Calculated properties

Ga5PAs3Sb (space group R3m) by PET-OMAD-S (machine-learned potential) -> cell volume (hexagonal axes) 697.6 Å³, number of formula units Z 3
CdHgSTe (space group R3m) by PBEsol+D3 -> cell volume V (hexagonal axes) 337.1 Å³, number of atoms in the cell 12